{"compound": "InGa3P3As", "space_group": "R3m, No. 160", "method": "PBEsol", "unit-cell volume (hexagonal axes) [Å³]": 527.9, "number of formula units Z": 3}
{"compound": "Hg2Zn3Se3Te2", "space_group": "Cm, No. 8", "method": "MACE-MPA-0 (machine-learned potential)", "unit-cell volume [Å³]": 573.6, "number of formula units Z": 2}